Computed values

When C54 titanium digermanide [Fddd, #70] is calculated with r2SCAN+rVV10, the conventional cell volume (Z = 8) is 376.1 Å³ and the volume per atom is 15.67 Å³.
We ran r2SCAN on hexagonal Ca₃Mg₃Zn₂ [P6̄2m, #189] and found that its unit cell volume (Z = 1) is 215.0 Å³ and its volume per atom is 26.88 Å³.
When cubic NiFe [Pm3̄m, #221] is calculated with PBEsol, the unit cell volume (Z = 1) is 22.27 Å³.
When tetragonal Sr₂OTe [P4/nmm, #129] is calculated with r2SCAN, the unit-cell volume (Z = 2) is 218.0 Å³ and the volume per atom is 27.25 Å³.
When hexagonal germanium diiodide [P6₃mc, #186] is calculated with rev-vdW-DF2, the unit cell volume (Z = 2) is 214.1 Å³ and the volume per atom is 35.69 Å³.
When trigonal LiYSeTe [P3m1, #156] is calculated with WC, the unit cell volume is 110.4 Å³ and the number of atoms in the cell is 4.
When monoclinic PtCuTe₄ [P2/m, #10] is calculated with PBEsol, the volume of the unit cell (Z = 1) is 141.6 Å³.
We ran LDA on hcp Ru [P63/mmc] and found that its volume of the conventional unit cell is 26.14 Å³ and its number of atoms in the cell is 2.
When orthorhombic Cs₂CuNbSe₄ [Fddd, #70] is calculated with r2SCAN+D3, the cell volume (64 atoms) is 2120 Å³.
When monoclinic Cu₂Al₂Te₃S [C2, #5] is calculated with r2SCAN+rVV10, the volume of the unit cell is 392.6 Å³ and the number of formula units Z is 2.
When monoclinic Fe₃Co₃PtNi₅ [Pm, #6] is calculated with PBEsol, the unit-cell volume (12 atoms) is 132.3 Å³.
When ZnBe3Se4 [I-42m] is calculated with r2SCAN, the unit cell volume (16 atoms) is 295.7 Å³ and the volume per atom is 18.48 Å³.
When orthorhombic ordered AlP₀.₂₅As₀.₅Sb₀.₂₅ [Amm2, #38] is calculated with GFN1-xTB (tight binding), the unit cell volume (16 atoms) is 358.3 Å³.
When orthorhombic Li₂ZrGeN₂O₂ [Pmm2, #25] is calculated with MACE-MPA-0 (machine-learned potential), the volume of the unit cell is 82.82 Å³ and the number of formula units Z is 1.
When PtIn2 [Fm-3m] is calculated with LDA, the cell volume V (12 atoms) is 253.0 Å³.
We ran r2SCAN on trigonal Rh₃CoGa₂ [P3̄m1, #164] and found that its volume of the unit cell is 79.70 Å³ and its number of formula units Z is 1.
When triclinic Sr₂₂Nb₁₀O₄₇ [P1, #1] is calculated with r2SCAN, the unit-cell volume is 1222 Å³, the number of formula units Z is 1 and the volume per atom is 15.47 Å³.
When omega-niobium is calculated with PBEsol, the conventional cell volume is 53.37 Å³, the number of atoms in the cell is 3 and the volume per atom is 17.79 Å³.
When monoclinic silver tantalate [C2/m, #12] is calculated with PBEsol, the conventional cell volume (Z = 4) is 260.3 Å³ and the volume per atom is 13.01 Å³.
We ran r2SCAN on trigonal ZrTaCN [P3m1, #156] and found that its unit cell volume is 46.35 Å³ and its number of formula units Z is 1.
When orthorhombic MgSnV₂O₈ [Amm2, #38] is calculated with PBE, the unit-cell volume is 299.7 Å³ and the number of atoms in the cell is 24.
We ran r2SCAN+D3(BJ) on trigonal Cs₃YNb₂O₈ [P3̄m1, #164] and found that its volume of the conventional unit cell (14 atoms) is 283.3 Å³ and its volume per atom is 20.24 Å³.
We ran PET-OMat-S (machine-learned potential) on NiCo2Sn2 [P3m1] and found that its unit cell volume (Z = 1) is 78.33 Å³ and its volume per atom is 15.67 Å³.
We ran HISS on tetragonal Rb₂MgGeTe₄ [I4̄2m, #121] and found that its volume of the unit cell (Z = 2) is 570.7 Å³.
When tetragonal SrZnCl₄ [I4₁/a, #88] is calculated with HSE06, the unit cell volume is 620.2 Å³, the number of atoms in the cell is 24 and the volume per atom is 25.84 Å³.
When hexagonal CaAgP [P6₃/mmc, #194] is calculated with SCAN+rVV10, the conventional cell volume (6 atoms) is 123.1 Å³.
When tetragonal MoRu₅Al₄ [P4/mmm, #123] is calculated with PBEsol, the cell volume (10 atoms) is 134.3 Å³ and the volume per atom is 13.43 Å³.
When monoclinic PdAgO₂ [P2/m, #10] is calculated with PBEsol, the unit-cell volume (Z = 2) is 103.8 Å³.
When tetragonal CaNiSi [P4/nmm, #129] is calculated with r2SCAN, the cell volume (6 atoms) is 110.3 Å³.
We ran BLYP on akimotoite (MgSiO3) [R-3] and found that its volume of the conventional unit cell (hexagonal axes, 30 atoms) is 276.6 Å³ and its volume per atom is 9.220 Å³.
We ran r2SCAN on monoclinic AuScHfO₅ [P2₁, #4] and found that its unit cell volume (Z = 4) is 390.7 Å³.
When triclinic Ge₄S₅O₃ [P1, #1] is calculated with r2SCAN, the cell volume (Z = 1) is 250.5 Å³.